Calculated properties

formula; space group; functional; remark; result
monoclinic NaTaOCl₄; C2, #5; r²SCAN+D3(BJ); -; "conventional cell volume 313.9 Å³; number of formula units Z 2"
monoclinic MgAu₂GeS₂Se₂; C2, #5; PBEsol; -; "unit-cell volume (Z = 2) 371.8 Å³; volume per atom 23.24 Å³"
orthorhombic Nb₂MoAl₉; Fmmm, #69; HSE06; -; unit cell volume (Z = 4) 739.5 Å³
trigonal TaV₂MoCN₃; P3m1, #156; PBE; -; "cell volume V 77.96 Å³; number of atoms in the cell 8; volume per atom 9.745 Å³"
trigonal VSn₂Se₆; P-31m, #162; r²SCAN+rVV10; "not the ground state; doubtful"; unit cell volume (Z = 1) 219.9 Å³
trigonal In₂Ga₃Al₃P₈; P3m1, #156; r2SCAN; -; unit cell volume (16 atoms) 346.3 Å³
cubic diamond (carbon); -; r2SCAN; -; cell volume (8 atoms) 45.24 Å³
monoclinic CsAlTe₂; C2, #5; PBEsol; -; unit cell volume (Z = 4) 731.1 Å³
monoclinic lithium boron nitride; -; r2SCAN; -; "cell volume (Z = 4) 222.5 Å³; volume per atom 9.270 Å³"
Cu2HfSe3; P21/m; rev-vdW-DF2; -; "unit cell volume 256.3 Å³; number of atoms in the cell 12"
orthorhombic BiCuTiO₄; Pca2₁, #29; r²SCAN+rVV10; -; cell volume V (Z = 4) 409.1 Å³
hexagonal ZrHfN₂; P-6m2, #187; MACE-MPA-0 (machine-learned potential); -; "unit-cell volume 47.83 Å³; number of formula units Z 1; volume per atom 11.96 Å³"
CdZnSeTe; R3m; PET-OMAD-S (machine-learned potential); -; "volume of the unit cell (hexagonal axes) 336.4 Å³; number of formula units Z 3; volume per atom 28.04 Å³"
tetragonal HfV₂CN₂; I4mm, #107; r²SCAN+D3(BJ)+SOC; -; unit-cell volume (Z = 2) 118.5 Å³
monoclinic V₂Pd₂AgAu; C2, #5; PET-OMat-S (machine-learned potential); -; cell volume (Z = 2) 182.1 Å³
tetragonal P₂O₂Te; I4/mmm, #139; SCAN+rVV10; -; "conventional cell volume 138.5 Å³; number of atoms in the cell 10; volume per atom 13.85 Å³"
monoclinic PbMg₅S₃Se₃; Cm, #8; PET-MAD-S 1.6+D3(BJ) (machine-learned potential); -; "unit cell volume (24 atoms) 618.1 Å³; volume per atom 25.75 Å³"
AgGaI4; P-42c; r2SCAN; -; unit cell volume (Z = 2) 502.4 Å³
r-boron nitride; -; LDA; -; unit cell volume (hexagonal axes, 6 atoms) 50.97 Å³
hexagonal zinc telluride (ZnTe); P6₄22, #181; PBEsol; -; "cell volume 149.8 Å³; number of atoms in the cell 6"
tetragonal BaPdF₄; I4/mcm, #140; revPBE; -; "conventional cell volume 448.8 Å³; number of formula units Z 4"
rhombohedral LaNi₂Sn; R-3m, #166; optB88-vdW; -; volume of the unit cell (hexagonal axes, Z = 3) 243.0 Å³
tetragonal CH₄N₂Se; P-42₁m, #113; HSE06+D3; -; "volume of the unit cell 222.1 Å³; number of atoms in the cell 16"
In3PAs2; P-3m1; MACE-MPA-0 (machine-learned potential); -; "volume of the conventional unit cell 135.8 Å³; number of formula units Z 1"